{"formula": "amorphous SiO₂–SrO–Al₂O₃ (60.8 mol% SiO₂, 36.1 mol% SrO, 3.1 mol% Al₂O₃)", "xc": "r²SCAN", "remark": "a learned potential made the glass", "formation energy [eV per atom]": -3.088}
{"formula": "amorphous Se₇₇As₁₆Si₇", "xc": "r²SCAN+D3", "remark": "a learned potential made the glass", "formation energy [eV per atom]": -0.070}
{"formula": "amorphous S₅₇Ge₃₅Si₈", "xc": "r²SCAN+D3", "remark": "a learned potential made the glass", "formation energy [eV per atom]": -0.319}
{"formula": "amorphous Si₀.₄₈Y₀.₄₅Ti₀.₀₇O₁.₄N₀.₂₅", "xc": "r²SCAN", "remark": "a learned potential made the glass", "formation energy [eV per atom]": -3.040}
{"formula": "amorphous Si₀.₅₇Y₀.₃Sc₀.₁₃O₁.₂₃N₀.₃₇", "xc": "r²SCAN", "remark": "a learned potential made the glass", "formation energy [eV per atom]": -2.812}
{"formula": "amorphous SiO₂–MgO–Al₂O₃–La₂O₃ (61.9 mol% SiO₂, 27.6 mol% MgO, 5.5 mol% Al₂O₃, 5 mol% La₂O₃)", "xc": "r²SCAN", "remark": "a learned potential made the glass", "formation energy [eV per atom]": -3.014}